First-principles data

Calculations on RaMnP2O7 [P-1] with r2SCAN+U yield a formation energy relative to the convex hull of 0.0 meV per atom, a D_calc of 4.92 g/cm3 and a formation energy with SOC of -2.775 eV/atom. Calculations on NaGeBr3 [R3c] with r2SCAN+rVV10 yield a formation energy relative to the convex hull of 19 meV per atom, an energy of cohesion of 2.97 eV/atom and a D_calc of 3.76 g/cm3. With r2SCAN+rVV10, we obtain for FrAgNpSe3 [Cmcm] a formation energy relative to the convex hull of 0.0 meV per atom, a D_calc of 7.28 g/cm3 and a formation energy with SOC of -1.319 eV/atom. Calculations on Rb2PH [Pnma] with r2SCAN+rVV10 yield a formation energy relative to the convex hull of 0.0 meV per atom, an energy of cohesion of 2.33 eV/atom and a D_calc of 2.54 g/cm3.